Crystal, Symmetry, Method, Remark, Result
Ca3EuI2N2, P3m1, r2SCAN meta-GGA, -, site moments (Eu) 6.68 μB
Li2MnSe4Si, Pmn21, r2SCAN meta-GGA, -, electron density of states mass 2.0 m_e; effective density of conduction states at 300 K 6.9e+19 per cm³; distance to the next conduction band of its spin 0.02 eV; hole mass 2.2 m_e; hole density of states mass 2.7 m_e; effective density of valence states at 300 K 1.1e+20 per cm³
Cu2Pa3Si4, C2/m, r2SCAN meta-GGA, -, field gradient Vzz (Cu) -1.62 ×10²¹ V/m²; field gradient's asymmetry (Cu) 0.36; quadrupole coupling size (Cu) 8.63 MHz; highest NQR line (Cu) 4.41 MHz
Br5CaK2Li, Cmc21, r²SCAN+rVV10 shifted to the HSE06 gap, -, refractive index at long wavelengths 1.71; electronic permittivity 2.92; refractive index at 589 nm 1.74; birefringence at long wavelengths 0.014; birefringence at 589 nm 0.015; Abbe number 38
La4Ni3Pt, Pmm2, r2SCAN meta-GGA, -, interband ε2 (3 eV) 13; interband ε2 (5 eV) 7.0
Rb3I2Cl, P-3m1, r²SCAN shifted to the HSE06 gap + SOC, -, refractive index at 589 nm (across c) 1.69; refractive index at 589 nm (along c) 1.70
Au4CaCd2, I4/mmm, r²SCAN+SOC, doubtful: it includes the strain energy of another functional's geometry, formation energy -0.5 eV per atom
Pu3Br3F5, P-62m, r²SCAN+U, -, field gradient Vzz (Br) 13.7 ×10²¹ V/m²; field gradient's asymmetry (Br) 0.06; quadrupole coupling size (Br) 102 MHz; highest NQR line (Br) 51.2 MHz